First-principles data

When dhcp Co is calculated with PET-OMat-S (machine-learned potential), the conventional cell volume (4 atoms) is 43.39 Å³ and the volume per atom is 10.85 Å³.

When Sc$_4$SeS$_2$ (R$\bar{3}$m) is calculated with r²SCAN, the conventional cell volume (hexagonal axes, Z = 3) is 415.8 Å³.

When V$_2$W$_7$ (P$\bar{3}$m1) is calculated with PET-MAD-S 1.6 (machine-learned potential), the conventional cell volume (9 atoms) is 138.7 Å³.

We ran rVV10 on ReMoS$_3$Te (P3m1) and found that its conventional cell volume (Z = 1) is 119.7 Å³.

When B2 TlBr is calculated with MS2, the conventional cell volume is 62.20 Å³ and the number of atoms in the cell is 2.

We ran r²SCAN on Ga$_4$As$_2$O$_9$ (Pbam) and found that its conventional cell volume (Z = 2) is 369.3 Å³ and its volume per atom is 12.31 Å³.

We ran PBEsol on Rb$_2$InBiBr$_6$ (R3) and found that its conventional cell volume (hexagonal axes) is 1163 Å³, its number of formula units Z is 3 and its volume per atom is 38.75 Å³.

When Ga5Se8 (F-43m) is calculated with r²SCAN+rVV10, the conventional cell volume (52 atoms) is 1160 Å³.

When La$_2$ZnGaC$_2$ (Cm) is calculated with r²SCAN, the conventional cell volume (12 atoms) is 245.3 Å³.

We ran r²SCAN on high cristobalite (SiO$_2$) and found that its conventional cell volume is 405.7 Å³ and its number of formula units Z is 8.

We ran LDA on TlInCd$_2$F$_4$Cl$_2$ (I4mm) and found that its conventional cell volume (20 atoms) is 391.8 Å³.

When La$_3$LuSe$_6$ (Pnnm) is calculated with r²SCAN, the conventional cell volume (40 atoms) is 1097 Å³.

When vacancy-ordered double perovskite Cs$_2$TeCl$_6$ is calculated with CHGNet 0.3.0 (machine-learned potential), the conventional cell volume (Z = 4) is 1279 Å³.

We ran r²SCAN+U on SrCoF6 (C2/m) and found that its conventional cell volume is 194.4 Å³ and its number of formula units Z is 2.

When Lu2ZrO5 (Cmcm) is calculated with SevenNet-l3i5 (machine-learned potential), the conventional cell volume is 485.0 Å³ and the number of formula units Z is 4.

We ran TPSS on NbMoCN (R3m) and found that its conventional cell volume (hexagonal axes) is 131.6 Å³, its number of atoms in the cell is 12 and its volume per atom is 10.96 Å³.